| compound | space group | case | theory | ΔHf [eV atom⁻¹] |
|---|---|---|---|---|
| Hf2Fe3Ge | P6_3/mmc | - | DFT (r2SCAN) | -0.40 |
| Cs2In2Bi2O | C2/m | - | r2SCAN+rVV10 | -0.81 |
| CaInBr3 | Cmcm | - | DFT (LDA) | -1.75 |
| PbIBr2 | C2/m | - | r2SCAN+rVV10 | -0.74 |
| Sr2Bi | I-42d | - | DFT (r2SCAN) | -0.89 |
| Mo6Ni7 | R-3m | - | PET-OMat-S (machine-learned potential) | -0.04 |
| MnAlBr5 | C2/c | - | r2SCAN+U+rVV10 | -1.18 |
| Y3Ir3In2Sn | Amm2 | - | DFT (r2SCAN) | -0.84 |
| Cm3Si2S8Br | C2/c | - | DFT (r2SCAN) | -1.63 |
| AIS | Ama2 | - | DFT-PBEsol | -0.39 |
| AgAl5Te8 | P-42m | - | r2SCAN+rVV10 | -0.48 |
| C2H12GaN2O11P3 | Cc | - | r2SCAN+rVV10 | -1.34 |
| GaSiTe | R-3m | - | rev-vdW-DF2 | -0.19 |
| RbLi2PuI6 | R3 | - | r2SCAN+rVV10 | -1.42 |
| La3Ir0.875Ta0.125O7 | Cmcm | randomly substituted solid solution | DFT (r2SCAN) | -2.96 |
| Cs4OIBr | P2_1/m | - | r2SCAN+rVV10 | -1.58 |